formula, space group, functional, result, expt.
Ba3 Ge2 O8 Zn1, P-3m1, r2SCAN, G 40.0 GPa; Young's modulus E 106 GPa; Poisson's ratio 0.32; crystal density 5.94 g/cc; bulk modulus B 96.2 GPa; A_U 1.6, -
Bi5 Cu2 O12, C2/m, r2SCAN, G 47.2 GPa; Young's modulus E 127 GPa; Poisson's ratio 0.34; crystal density 8.91 g/cc; bulk modulus B 134 GPa; A_U 0.51, -
Cu1 Ga1 Zr4, I422, r2SCAN, G 36.5 GPa; Young's modulus E 98.9 GPa; Poisson's ratio 0.35; crystal density 7.03 g/cc; bulk modulus B 113 GPa; A_U 0.61, -
F1 O2 V1, Cc, r2SCAN, G 42 GPa; Young's modulus E 85 GPa, -
CsNi2As2, C2/m, r2SCAN, G 23 GPa; Young's modulus E 59 GPa, -
Al2 Nb2 Zr1, P4/mbm, r2SCAN, G 97.2 GPa; Young's modulus E 238 GPa; Poisson's ratio 0.23; crystal density 6.07 g/cc; bulk modulus B 145 GPa; A_U 0.19, -
Ge1 O5 Sn3, P21, r2SCAN, G 27.2 GPa; Young's modulus E 65.6 GPa; Poisson's ratio 0.21; crystal density 5.69 g/cc; bulk modulus B 36.7 GPa; A_U 0.50, -
Ga1 Nb1 Zr1, I4/mmm, r2SCAN, G 48.8 GPa; Young's modulus E 131 GPa; Poisson's ratio 0.34; crystal density 7.44 g/cc; bulk modulus B 139 GPa; A_U 11, -
As1 Ga2 Rh5, Pbam, r2SCAN, G 75 GPa; Young's modulus E 199 GPa, -
Co1 F6 Li1 Sr1, P21/c, r2SCAN+U, G 26.3 GPa; Young's modulus E 68.3 GPa; Poisson's ratio 0.30; crystal density 3.80 g/cc; bulk modulus B 56.4 GPa; A_U 0.83, -
ZrTi2Fe9, R-3m, r2SCAN, G 91.8 GPa; Young's modulus E 230 GPa; Poisson's ratio 0.25; crystal density 7.08 g/cc; bulk modulus B 155 GPa; A_U 0.12, -
LaZnAsN, R3m, r2SCAN, G 22.0 GPa; Young's modulus E 60.2 GPa; Poisson's ratio 0.37; crystal density 5.86 g/cc; bulk modulus B 74.7 GPa; A_U 1.3, -
Rb2K2IrO4, C2/m, r2SCAN, G 17.4 GPa; Young's modulus E 43.7 GPa; Poisson's ratio 0.26; crystal density 4.67 g/cc; bulk modulus B 26.2 GPa; A_U 1.4, -
Ca3 Ga3 O12 Sn2, Ia-3d, r2SCAN, G 50.6 GPa; Young's modulus E 134 GPa; Poisson's ratio 0.33; crystal density 5.05 g/cc; bulk modulus B 129 GPa; A_U 0.08, -
rock-salt HfC, Fm-3m, r2SCAN, G 195 GPa; Young's modulus E 463 GPa, "shear modulus 179 GPa (ceramic, 298 K, self-bonded sintered compact), Young's modulus 464 GPa"
C3 Er2 Mo2, C2/m, r2SCAN, G 112 GPa; Young's modulus E 275 GPa; Poisson's ratio 0.23; crystal density 9.24 g/cc; bulk modulus B 168 GPa; A_U 0.31, -